Simulation summary

Compound, Space group, Method, Result
tetragonal intermetallic ScCoGa5, P4/mmm, r2SCAN, interband ε_2 at 0.5 eV 39; interband ε_2 at 0.75 eV 30; interband ε_2 at 1 eV 24; interband ε_2 at 1.25 eV 24; interband ε_2 at 1.5 eV 22; interband ε_2 at 2 eV 22
monoclinic nickel tin telluride (NiSnTe4), P2/m, r2SCAN+rVV10, unscreened Drude plasma frequency ħω_p 3.49 eV; smallest principal Drude plasma energy ħω_p 2.69 eV; first (lowest) plasmon energy 16.88 eV; −Re(ε)/Im(ε) at a wavelength of 633 nm 0.26; solar absorptance of an opaque sample 39 %; daylight transmittance of a 10 nm film 24 %
MnSnSe3, P21/m, r2SCAN+rVV10, elastic constant C44 6.7 GPa; elastic constant C55 11.0 GPa; elastic constant C66 33.3 GPa; elastic constant C15 3.1 GPa; elastic constant C25 -3.4 GPa; elastic constant C35 0.6 GPa
kieserite-type CoSeO4·H2O, -, r2SCAN+U, elastic constant C11 121 GPa; elastic constant C12 54.9 GPa; elastic constant C13 33.2 GPa; elastic constant C22 82.3 GPa; elastic constant C23 30.2 GPa; elastic constant C33 80.0 GPa